First-principles data

Crystal  Space group  Case  experimental value  Functional  Remark  Result
TlSe-type KInS₂  -  -  -  GGA-PBEsol  -  C13 8.23 GPa; C33 97.44 GPa; C44 10.26 GPa; νH 0.256; longitudinal sound velocity vl (polycrystalline) 3.586 km/s; S-wave velocity of the polycrystalline material 2.055 km/s
CaZrV₂O₈  I-4m2, no. 119  T/K = 600  -  r²SCAN  -  frequency ω at which the normalized cumulative κL reaches 50% 88 cm-1; frequency ω at which the normalized cumulative κL reaches 90% 308 cm-1
strontium zincate (SrZnO₂)  Pnma, no. 62  -  -  r²SCAN  without LO-TO splitting  highest optical phonon frequency at Γ 652 cm-1
RuIrGa2  P4/mmm  -  -  PET-OMAD-S (machine-learned potential)  -  incompressibility 215 GPa
Gd2WO6  P212121  -  -  HSE  -  computed min. direct gap 4.95 eV; computed band gap including spin-orbit coupling 4.87 eV
PuRuSi  Pnma, no. 62  -  -  r²SCAN  -  ρλ product along the least favorable axis 95.3 ×10⁻¹⁶ Ω m²
Cs2NaC6N9  P63/m  -  -  r²SCAN  -  distance to the convex hull 118 meV/atom; energy of cohesion 5.20 eV atom⁻¹; mass density 2.58 g/cm³
Ba2Cd2Sb3  C2/m  (010) surface, ending in Ba2Cd2Sb3 over Ba2Cd2Sb3, from the bulk band edges  -  HSE  -  E_vac − E_VBM 3.60 eV
chalcopyrite CuBSe₂  -  -  -  r2SCANh  -  electronic dielectric constant 8.05; min ω_opt(Γ) 78 cm-1; maximum zone-center phonon frequency with LO-TO splitting 613 cm-1
ordered Mg₀.₅Zn₀.₅S₀.₅Se₀.₂₅Te₀.₂₅  Pm, no. 6  -  -  GGA-PBEsol  -  volume 23.9 A^3/atom
CaMn2O4  Pbcm  -  density 4.64 g/cm³ (marokite, measured specific gravity)  r2SCAN+U  -  mass density 4.64 g/cm³; E_compound − E_competing phases -47 meV/atom
SrMgAu₂Al₂  P-3m1, no. 164  -  -  HSE  -  lowest ω_opt(Γ) (< 0 if imaginary) 61.06 cm-1
La₃Pt₄In₇  C2/m, no. 12  (100) facet  -  r2SCAN+rVV10  -  surface formation energy 1.22 J/m^2
MnF3  C2/c  -  -  r2SCAN+U  -  elastic modulus c46 -4.9 GPa
Cs₂CeY₂S₆  C2/m, no. 12  -  -  r2SCAN+rVV10  -  distance to the convex hull 17 meV/atom; energy of cohesion 5.14 eV atom⁻¹; mass density 3.75 g/cm³
KTl₂Pa₃S₈  R3m, no. 160  -  -  r2SCAN+rVV10  -  magnetic moment per atom 0.14 Bohr magnetons per atom
Y2B5  P21/c  (001) surface, ending in half a plane of Y over B, Y, B, B, 2 B, 2 B, B, B, Y, B and 2 Y  -  r²SCAN  -  direction-averaged surface stress (tensile positive) 0.9 N/m
La₂SnTe  I4₁/amd, no. 141  temperature: 300, mass of: Te, mass: 300.0  -  Boltzmann equation in r2SCAN, with Te's mass set to 300  without scattering by electrons; metallic, and in good metals electrons carry most of the heat; the lattice part leaves out scattering by electrons, so may be too high  directionally averaged κL at room temperature from the r2SCAN phonon BTE with one element's mass altered 9.51 W m-1 K-1; phonon thermal conductivity κph in the highest-κ direction at room temperature, from the Boltzmann equation with r2SCAN and a modified mass for one element 11.32 W m-1 K-1; r2SCAN BTE phonon thermal conductivity κph in the direction of poorest heat conduction at room temperature, with one element assigned a different mass 5.89 W m-1 K-1; ratio of κph along the most conductive direction to that along the least conductive at room temperature with one element assigned a different mass (Boltzmann transport, r²SCAN meta-GGA) 1.92; κ_lat (avg., isotopically pure, 300 K, r2SCAN-BTE, mass of one element modified) 9.97 W m-1 K-1; BTE-calculated LTC along the a axis at room temperature using r2SCAN with one element assigned a different mass 11.32 W m-1 K-1
Rh₂VAl  I4/mmm, no. 139  -  -  r²SCAN  -  Rh–Al nearest-neighbor distance 2.62 Å; Rh–V nearest-neighbor distance 2.62 Å
Fr₃KHg₂F₉  P-3m1, no. 164  -  -  r²SCAN  -  volume 20.4 A^3/atom
Al impurity on a mixed (Ge,Si) site at the interface between CoSi₂(001) and Si₀.₅Ge₀.₅(001)  -  1.62×10¹⁴ atoms/cm²  -  HSE  the contact is strongly strained; an idealized interface; the same calculation in r2SCAN failed its lab check  energy difference ΔE (Si site in the bulk-like region of Si₀.₅Ge₀.₅ minus main interfacial site) 1.05 eV; energy difference (Si site in the 3rd atomic plane of Si₀.₅Ge₀.₅ minus main interface site) 0.87 eV; energy for Si-site substitution in the second CoSi₂ atomic layer with respect to the main interfacial site 0.00 eV; energy difference ΔE (Si site in the bulk-like region of CoSi₂ minus main interfacial site) 0.35 eV
beryllium silicon nitride (BeSiN₂)  Pca2₁, no. 29  -  -  HSE  -  computed bandgap 6.77 eV
Ba₄Zr₃O₁₀  I4/mmm, no. 139  O vacancy, Wyckoff position 4e at (0, 0, 0.07)  -  r2SCAN with HSE06 band edges  further charges may be stable  unpaired-electron count n_unp at a net charge of +2 0.00; unpaired-electron count n_unp at a net charge of +1 1; unpaired-electron count n_unp at a net charge of 0 0.00
ordered Mg₀.₂₅Zn₀.₇₅O  P-43m, no. 215  -  -  GGA-PBEsol  -  volume 11.8 A^3/atom
AlIn₂Se₂S₂  C2/m, no. 12  -  -  GGA-PBEsol  -  lowest ω_opt(Γ) (< 0 if imaginary) 51.62 cm-1
non-crystalline Hf₁₃.₄La₁₁.₃Al₉.₁Ta₂.₅O₆₃.₇  -  -  -  r2SCAN+rVV10  a learned potential made the glass  vibrational specific heat (harmonic, T = 100 K) 0.144 kJ/(kg K); vibrational specific heat (harmonic, T = 150 K) 0.210 kJ/(kg K); vibrational specific heat (harmonic, T = 200 K) 0.263 kJ/(kg K); vibrational specific heat (harmonic, T = 250 K) 0.302 kJ/(kg K); vibrational specific heat (harmonic, T = 300 K) 0.332 kJ/(kg K); vibrational specific heat (harmonic, T = 400 K) 0.369 kJ/(kg K)
RbCrV₂O₇  P2/c, no. 13  -  -  r2SCAN+U and HSE06  -  low-frequency dielectric constant 12.7
Pd2Ag5Au2  P-1  (-211) surface  -  r²SCAN  -  surface formation energy 1.03 J/m^2
Ca₃B₂N₄  Pnnm, no. 58  interstitial H atom, optimal growth conditions for forming the defect  -  r2SCAN with HSE06 band edges  -  defect formation energy at the valence band maximum (q = +1) -0.97 eV; defect formation energy at the valence band maximum (q = -1) 3.91 eV
ordered In₀.₅Ga₀.₂₅Al₀.₂₅Sb  Cm, no. 8  -  -  GGA-PBEsol  -  enthalpy of formation -0.08 eV atom⁻¹
Y₃Au₂Ga  P4/mmm, no. 123  -  -  r²SCAN  -  elastic modulus c11 124 GPa; elastic modulus c12 62.8 GPa; elastic modulus c13 65.7 GPa; elastic modulus c33 126 GPa; elastic modulus c44 40.2 GPa; elastic modulus c66 43.0 GPa
Ni2V2O7  C2/m  -  -  r2SCAN+U  -  unsigned quadrupole coupling constant (QCC) of V 8.64 MHz; highest V NQR frequency 1.85 MHz